First-principles data

tetragonal Ni4 Si1 in I4/m, #87, (110) face, 3.8 Å film by PBEsol+DMFT => Sommerfeld coefficient γ 21.725 mJ/(mol K²)
Rh5AgGa4 in P4/mmm by r2SCAN => E above hull 2 meV/atom, cohesion energy 4.72 eV atom⁻¹, total density of states (TDOS) at EF 0.27 per eV per atom, bare electronic specific heat coefficient γ 6.5 mJ/(mol K²), calculated density 10.72 g/cm^3